DFT results

- intermetallic Pa4OsRh3 (space group Pmm2): DFT-r2SCAN Pa 6d projected DOS at the Fermi level (states/eV per Pa atom) 0.55, Pa 5f projected DOS at the Fermi level (states/eV per Pa atom) 1.36, Os 5d projected DOS at the Fermi level (states/eV per Os atom) 0.16, Rh 4d projected DOS at the Fermi level (states/eV per Rh atom) 0.14
- Ca6PdO8 (calcium palladium oxide) (space group Fm-3m): DFT-r2SCAN 4d-projected electron count per Pd site in the occupied bands 8.0, occupied Pd 4d band center relative to the valence band maximum -3.23 eV, 2p-projected electron count per O site in the occupied bands 5.3, occupied O 2p band center relative to the valence band maximum -1.74 eV
- monoclinic zirconium oxide, Hf-Sc pair (Hf(Zr)–Sc(Zr)): PBE0 (0/+2) defect level above the top of the valence band 0.62 eV, (-1/0) defect level above the top of the valence band 0.96 eV
- interface of β-Al0.25In0.25Ga1.5O3 with β-Al0.5In0.25Ga1.25O3 on a (010) β-Ga2O3 substrate: a dielectric-dependent hybrid with spin–orbit coupling (remark: this method failed a lab check: barrier for holes) Ev(first layer) - Ev(second layer) -0.079 eV
- spinel Y2CdSe4: r2SCAN and r2SCAN+rVV10 highest polar longitudinal optical phonon frequency 246 cm⁻¹
- amorphous Y45Hf21Si20La14 oxide: r2SCAN+rVV10 (remark: a learned potential made the glass) ρ 5.765 g/cm^3, E 101.700 GPa, cation coordination number (mean) 5.942, average bond length d_avg 2.204 angstrom, formation energy E_f -3.654 eV per atom
- BaCr2(SeO3)4 (space group P-1): r2SCAN+U DOS effective mass md* of the conduction band 2.1 m₀, electron effective density of states (Nc) at 300 K 7.5e+19 cm^-3, spacing of the two lowest conduction bands in the spin channel of the CBM 0.14 eV, effective hole mass 7.8 m₀, effective hole mass for density of states calculations 5.5 m₀, effective DOS Nv (T = 300 K) 3.3e+20 cm^-3
- intermetallic MnRh2In (space group R-3m): DFT-HSE06 calculated energy band gap 0.00 eV
- TaFeAs (tantalum iron arsenide) (space group Pnma), (110) face: DFT-r2SCAN work function Φ 4.68 eV
- intermetallic Mg2CoRh9 (space group P4/mmm): DFT-r2SCAN calculated energy band gap 0.00 eV
- hcp Zn (space group P63/mmc): DFT-r2SCAN modulus of rigidity 44.4 GPa, Poisson's ratio (μ) 0.27, mass density 7.57 g/cm^3, inverse volume compressibility 67.4 GPa, universal anisotropy 2.7; vs observed: shear modulus 42 GPa (rolled), Poisson's ratio 0.249 (hcp, polycrystal, 293 K), density 7.14 g/cm³ (hcp, 293 K), bulk modulus 70 GPa (hexagonal)
- Rb2Pd3Se4 (rubidium palladium selenide) (space group Fddd), substitutional N on the Se site: DFT-HSE06 (-1/0) defect level above the top of the valence band 1.10 eV, (-1/0) defect level below the bottom of the conduction band 0.53 eV